We ran DFT-HSE06 on SrPdZnGa intermetallic [R3m] and found that its density of states within about 0.4 eV of the Fermi level is 0.368 states/eV per atom.
We ran DFT-r2SCAN on Mg<sub>2</sub>PtZn<sub>3</sub> intermetallic [R-3m] and found that its states at the Fermi level per eV per atom of its element (Pt 5d) is 0.19 and its states at the Fermi level per eV per atom of its element (Zn 3d) is 0.006.